Computed values

r2SCAN predicts that Sc5Rh (C2/m, No. 12) has a plasma frequency of 2.18 eV, a r.m.s. Fermi speed of 2.32 ×10⁵ m/s, a product of resistivity and mean free path of 25.6 ×10⁻¹⁶ Ω m², a min. plasma freq. of 1.36 eV, a largest principal plasma frequency of 2.87 eV and a product of bulk resistivity and mean free path (ρ_0λ) along the optimal axis of 14.9 ×10⁻¹⁶ Ω m². r2SCAN gives the (0001) surface of LuCuIn (P-62m) (ending in Lu3Cu over Cu2In3) a work function of 3.4 eV. r2SCAN+rVV10 gives a MoSTe/MoxW1−xS2 (x = 0.25) heterobilayer an E_bind of 18.0 meV Å⁻², a van der Waals gap of 3.71 Å and an interface dipole potential step of -0.0945 eV. r2SCAN predicts that the Mössbauer hyperfine parameters of 193Ir in CaTiIr2Al (I-4m2, No. 119) has an Ir isomer shift relative to Ir metal of 2.28 mm/s. r2SCAN gives Co3PtNi2 (P3m1, No. 156) a net spin moment of 1.2 μ_B/atom. r2SCAN shifted to the HSE06 gap predicts that FrRhF6 (R-3, No. 148) has a calculated absorption onset energy minus bandgap of 0.01 eV, a direct optical absorption onset E_onset at 10 μm⁻¹ of 3.21 eV, a coefficient of direct absorption for 589 nm light of 3.8 per μm and an ideal solar cell efficiency η (thickness L = 0.5 μm, direct absorption) of 4.5 %. HSE03 predicts that Ag2CdSiS3Te (Cm, No. 8) has a calculated energy gap of 1.4 eV. r2SCAN predicts that NaCuO2 (sodium cuprate(III)) (C2/m, No. 12) has an electric field gradient V_zz at Na of 1.58 ×10²¹ V/m², an asymmetry parameter of the electric field gradient at Na of 0.17, an abs(C_Q) for Na of 3.96 MHz, a maximum sodium nuclear quadrupole resonance (NQR) frequency of 1.99 MHz, an electric field gradient V_zz at Cu of -13.8 ×10²¹ V/m² and an asymmetry parameter of the electric field gradient at Cu of 0.21. r2SCAN+rVV10 predicts that LaH2 (111) deposited on Nb2GaC (0001) has an ideal work of separation of 2.38 J/m2, a shortest nearest-neighbour distance across the interface of 1.98 Å and a Φ(film) − Φ(substrate) of -2.31 eV. r2SCAN predicts that Ni2SbTe3 (C2/m) has a modulus of rigidity (G) of 18.7 GPa, a modulus of elasticity in tension of 49.1 GPa, a Poisson ratio of 0.31, a D_calc of 7.51 g/cm³, a bulk modulus (K) of 37.9 GPa and a universal elastic anisotropy index of 2.3. PBEsol gives a neutral N vacancy (site 3 of 3) in Ti2W3C2N3 (P3m1) (40-atom cell) a maximum local spin moment of 0.000 μ_B. r2SCAN predicts that Na3Gd(CO3)3 (Ama2) has a mean Na Bader volume of 8.2 Å^3, a mean Gd Bader volume of 13.8 Å^3, a mean C Bader volume of 3.4 Å^3 and a mean O Bader volume of 15.3 Å^3. r2SCAN gives Rb3YbV2O8 (P-3m1) an on-site magnetic moment m_Yb of 0.94 μ_B. rVV10 gives a Ti-for-Sn substitution in HfSnS4 (C2/m, No. 12) (1 in every 6 substituted) a substitutional energy of -2.9 eV. r2SCAN gives PbTi2O5 (Pmmn, No. 59) an electron occupation of the 2p subshell per oxygen atom of 4.9 and a DOS-weighted average of E − E_VBM over occupied O 2p states of -2.62 eV. r2SCAN gives Ti5CuSn3 (P63/mcm, No. 193) an electron occupation of the 5p subshell per tin atom of 3.2 and an occupied Sn 5p band center relative to the Fermi level of -2.92 eV. PET-OMat-S (machine-learned potential) gives Ba2Sb (I4/mmm, No. 139) (-1.5% strain applied along the [110] axis) an E(ε) − E(0) of 1.145 meV/atom and an applied uniaxial stress (σ > 0 for tension) of -0.567 GPa. r2SCAN predicts that Sr2Al2Si3(1 1 1) (C2/m, No. 12) has a work function of 3.2 eV. r2SCAN predicts that Sc5ZrPd4 (P4/mmm, No. 123) has a width of the hyperbolic frequency range of 0.00 eV and an average interband ε₂ between 800 and 2500 nm of 32. r2SCAN predicts that Sr substituting for Nb in InNbO4 (P2/c) (1 in 4) has a substitutional energy of 8.6 eV. r2SCAN gives YPdAl (Pnma, No. 62) an electron occupation of the 4d subshell per yttrium atom of 2.0, an occupied Y 4d band center relative to the Fermi level of -2.45 eV, an electron occupation of the 4d subshell per palladium atom of 9.3, an occupied Pd 4d band center relative to the Fermi level of -3.87 eV, an electron occupation of the 3p subshell per aluminum atom of 2.3 and an occupied Al 3p band center relative to the Fermi level of -2.67 eV. r2SCAN predicts that Ba4PdSn (C2/c) has a mean Bader charge on barium atoms of 0.95 e, a mean Bader charge on palladium atoms of -1.62 e and a mean Bader charge on tin atoms of -2.18 e. r2SCAN predicts that La2NiPd3Ga2 (P3m1, No. 156) (remark: metallic, and in good metals electrons carry most of the heat) has a Pugh ratio (K/G) of 2.87, a longitudinal sound velocity of 4.01 km/s, a shear sound velocity of 1.96 km/s, an average acoustic velocity of 2.20 km/s, a Debye temperature of 241 K and a minimal lattice thermal conductivity (k_min) of 0.60 W m-1 K-1. r2SCAN gives Sr3Si4P6(0 0 1) (P21/m, No. 11) (outermost layer 2 P, subsurface Sr) a surface energy σ of 0.8 J/m2.